Calculations on Bi4Sc2In6Ga4O21 in Cm (wavelength: 633, thickness: 10) with r2SCAN yield a smallest principal value of ħω_p of 0.06 eV, an Ep,mid/Ep,max of the three principal plasma energies of 0.99, an energy width ΔE of the transparent range above the lowest plasmon resonance of 0.20 eV, a reflectivity at 633 nm of 8 %, a Q_LSP (−ε′/ε″) at 633 nm of 0.00 and a L* colour parameter of 46.
With r2SCAN, we obtain for Ba2NbO4 in I4/mmm, no. 139 a smallest principal value of ħω_p of 0.47 eV, an Ep,mid/Ep,max of the three principal plasma energies of 1, a solar absorptance αs (flat surface) of 70 %, a T_vis (daylight, 10 nm thick film) of 96 %, a Q_LSP (−ε′/ε″) at 633 nm of 0.00 and a reflectivity at 633 nm of 5 %.
Calculations on Mg13Ti5O12N6 in C2/m with r2SCAN yield a smallest principal value of ħω_p of 0.00 eV, an Ep,mid/Ep,max of the three principal plasma energies of 0.82, a solar absorptance αs (flat surface) of 62 %, a Q_LSP (−ε′/ε″) at 555 nm of 0.02 and a reflectivity at 555 nm of 22 %.
With r2SCAN, we obtain for Mg9GaO8 in P-3m1, no. 164 a smallest principal value of ħω_p of 0.00 eV, an Ep,mid/Ep,max of the three principal plasma energies of 1, a solar absorptance αs (flat surface) of 58 %, a Q_LSP (−ε′/ε″) at 555 nm of 0.00 and a reflectivity at 555 nm of 35 %.
Calculations on MgZr6Al3C8 in Pm (wavelength: 633, thickness: 10) with r2SCAN yield a smallest principal value of ħω_p of 1.61 eV, an Ep,mid/Ep,max of the three principal plasma energies of 0.98, an energy width ΔE of the transparent range above the lowest plasmon resonance of 0.00 eV, a reflectivity at 633 nm of 40 %, a Q_LSP (−ε′/ε″) at 633 nm of 0.00 and a L* colour parameter of 63.
With r2SCAN, we obtain for SrY5P2S4 in P63/mmc, no. 194 a smallest principal value of ħω_p of 2.59 eV, an Ep,mid/Ep,max of the three principal plasma energies of 1, a solar absorptance αs (flat surface) of 46 %, a T_vis (daylight, 10 nm thick film) of 89 %, a Q_LSP (−ε′/ε″) at 633 nm of 0.00 and a reflectivity at 633 nm of 15 %.
Calculations on Ca3YO4 in Cmmm, no. 65 with r2SCAN yield a smallest principal value of ħω_p of 3.81 eV, an Ep,mid/Ep,max of the three principal plasma energies of 0.95, a solar absorptance αs (flat surface) of 44 %, a T_vis (daylight, 10 nm thick film) of 95 %, a Q_LSP (−ε′/ε″) at 633 nm of 1.60 and a reflectivity at 633 nm of 58 %.
Calculations on CaMg3Co2H12 in P-4m2, no. 115 (wavelength: 555, thickness: 200) with r2SCAN yield a smallest principal value of ħω_p of 1.97 eV, an Ep,mid/Ep,max of the three principal plasma energies of 1, a reflectivity at 555 nm of 17 %, a Q_LSP (−ε′/ε″) at 555 nm of 0.00, a L* colour parameter of 51 and a CIELAB a* of 26.